Computed values

Calculations on Cr3Pd (Pm-3n, cubic) with r2SCAN+rVV10 yield a conventional cell volume (Z = 2) of 97.43 Å³.
Calculations on Sr2CoTcO6 (C2/m, monoclinic) with r2SCAN+U yield a conventional cell volume of 244.2 Å³ and a number of formula units Z of 2.
With r2SCAN, we obtain for K2MnI3Cl3 (Fmm2, orthorhombic) a unit cell volume (Z = 4) of 1186 Å³ and a volume per atom of 32.94 Å³.
With LDA, we obtain for Hg6SSe5 (P3m1, trigonal) a unit cell volume (Z = 1) of 324.0 Å³.
Calculations on BaIr2In9 (P6/mmm, hexagonal) with r2SCAN+rVV10 yield a cell volume V of 293.4 Å³, a number of atoms in the cell of 12 and a volume per atom of 24.45 Å³.
With PET-OMAD-S+D3(BJ) (machine-learned potential), we obtain for YScInN3 (Imm2, orthorhombic) a unit cell volume (12 atoms) of 148.6 Å³.
With HISS, we obtain for BaAlGaTe4 (P-42m, tetragonal) a unit cell volume of 495.8 Å³, a number of atoms in the cell of 14 and a volume per atom of 35.41 Å³.
With r2SCAN+rVV10, we obtain for Dy3TeSe2 (Immm, orthorhombic) a volume of the unit cell of 300.0 Å³, a number of atoms in the cell of 12 and a volume per atom of 25.00 Å³.